Computed values

We ran r2SCAN+rVV10 on WSSe in R3m and found that its volume of the conventional unit cell (hexagonal axes, Z = 3) is 173.4 Å³.
We ran rev-vdW-DF2 on Al3B5N6As2 in Pmm2 and found that its volume of the conventional unit cell is 206.9 Å³ and its number of formula units Z is 1.
We ran rev-vdW-DF2 on ScAl2BN4 in P3m1 and found that its volume of the conventional unit cell (Z = 1) is 67.93 Å³.
We ran PBEsol on Al4CuPt in P4/mmm, No. 123 and found that its volume of the conventional unit cell is 100.0 Å³ and its number of formula units Z is 1.